Simulation summary

- orthorhombic Mg₂Sb₂Zn in Ibam, evaluated at temperature T = 300 K: DFT (r2SCAN) heat-carrier mean free path (median) 21 nm, median group velocity vg of the heat carriers 2.0 km/s, median lifetime of the phonons responsible for heat conduction 9.2 ps
- InGaZnO4 in P2/m, Sn on Ga's site next to Sn on Ga's site, an ordered alloy: hybrid DFT (HSE06) (remark: shallow levels aren't counted) most favorable charge state for all EF from VBM to CBM 2 e